First-principles data

Task: estimate the PET-OMat-S (machine-learned potential) result for Pt3Sn2S2 [R-3m].
Answer: cell volume (hexagonal axes) 437.4 Å³ and number of formula units Z 3

Task: estimate the EAM (force field) result for Au<sub>3</sub>PdW [Cm].
Answer: unit cell volume 169.0 Å³, number of atoms in the cell 10 and volume per atom 16.90 Å³

Q: What does HSE06 give for Ba<sub>3</sub>Mg<sub>2</sub>O<sub>14</sub>Si<sub>4</sub>Sr [Cm]?
A: The unit cell volume is 714.6 Å³ and the number of atoms in the cell is 48.

Task: estimate the r²SCAN result for AlIn<sub>5</sub>Sc<sub>6</sub> [Cmmm].
Answer: cell volume V 522.7 Å³ and number of atoms in the cell 24

Q: What does r²SCAN give for CdHgO2 [R-3m]?
A: The cell volume (hexagonal axes) is 199.7 Å³ and the number of atoms in the cell is 12.

Task: estimate the PBE result for BaIr4B4 [P42/n].
Answer: unit-cell volume (Z = 2) 244.6 Å³ and volume per atom 13.59 Å³

Q: What does PBEsol give for Ge<sub>2</sub>InTe<sub>3</sub> [P-3m1]?
A: The unit cell volume is 160.5 Å³, the number of atoms in the cell is 6 and the volume per atom is 26.75 Å³.

Q: What does PET-OMat-S (machine-learned potential) give for Co<sub>4</sub>GeHf<sub>2</sub>Si<sub>3</sub> [Amm2]?
A: The unit-cell volume (20 atoms) is 272.9 Å³.

Task: estimate the LDA result for CaSrTe<sub>2</sub> [R-3m].
Answer: unit cell volume (hexagonal axes, 12 atoms) 389.7 Å³

Task: estimate the r²SCAN result for CHf<sub>2</sub>NTi<sub>4</sub> [P-3m1].
Answer: unit cell volume 120.4 Å³, number of atoms in the cell 8 and volume per atom 15.05 Å³

Q: What does HSE06 give for Mn<sub>4</sub>NbW [P-3m1]?
A: The volume of the unit cell is 147.6 Å³, the number of atoms in the cell is 12 and the volume per atom is 12.30 Å³.

Task: estimate the r²SCAN+rVV10 result for AuCsSe<sub>2</sub> [C2/c].
Answer: volume of the unit cell (Z = 4) 529.6 Å³

Q: What does r²SCAN give for Pt<sub>5</sub>SrTe [P4/mmm]?
A: The cell volume V is 133.1 Å³ and the number of atoms in the cell is 7.

Task: estimate the PBE result for CrO<sub>6</sub>Ti<sub>2</sub> [C2/c].
Answer: cell volume 407.5 Å³ and number of atoms in the cell 36

Q: What does r²SCAN+rVV10 give for Cd<sub>2</sub>Cl<sub>8</sub>CsLa [P-1]?
A: The unit cell volume (Z = 1) is 366.1 Å³.

Q: What does r²SCAN give for LaRh2B2N [I4/mmm]?
A: The volume of the unit cell (12 atoms) is 151.0 Å³.

Q: What does r²SCAN give for MoN<sub>3</sub>NbZr [P6<sub>3</sub>22]?
A: The unit-cell volume (12 atoms) is 132.1 Å³ and the volume per atom is 11.01 Å³.

Task: estimate the rVV10 result for C<sub>4</sub>H<sub>7</sub>BrClNS<sub>2</sub> [Cc].
Answer: volume of the conventional unit cell 822.3 Å³ and number of atoms in the cell 64

Q: What does PET-OMat-S (machine-learned potential) give for vacancy-ordered double perovskite Cs<sub>2</sub>I<sub>6</sub>Te?
A: The unit cell volume is 1773 Å³ and the number of formula units Z is 4.

Q: What does SevenNet-l3i5 (machine-learned potential) give for NiSn<sub>2</sub> [Fm-3m]?
A: The unit cell volume is 251.0 Å³, the number of formula units Z is 4 and the volume per atom is 20.92 Å³.

Q: What does PBEsol give for tetragonal WSi2 [I4/mmm]?
A: The unit cell volume is 80.15 Å³ and the number of formula units Z is 2.

Task: estimate the PBE result for AgCsF<sub>2</sub> [R-3m].
Answer: unit cell volume (hexagonal axes) 250.7 Å³ and number of formula units Z 3

Task: estimate the r²SCAN result for N<sub>3</sub>TaZr [R-3].
Answer: volume of the unit cell (hexagonal axes, 30 atoms) 365.7 Å³

Q: What does r²SCAN+U give for MnO<sub>3</sub>Te [Pnma]?
A: The conventional cell volume is 262.8 Å³ and the number of atoms in the cell is 20.